Computed values

r²SCAN predicts that tetragonal Al5Hf2Pd2Ti (No. 127) has a real part of the relative permittivity at 633 nm of -1.1 and an imaginary permittivity ε″ at 633 nm of 22.
r2SCAN+U predicts that 2H-BaCoO3 has a Co–O nearest-neighbor distance of 1.88 Å and a Ba–O nearest-neighbor distance of 2.84 Å.
r2SCAN+U predicts that monoclinic MoO3 (No. 7) has a modulus of elasticity in shear of 32 GPa and a Young modulus of 74 GPa.
r²SCAN predicts that the (111) face of cubic Co5NiS8 (No. 216) (terminated by Co over 3 S) has a work function φ of 5.46 eV.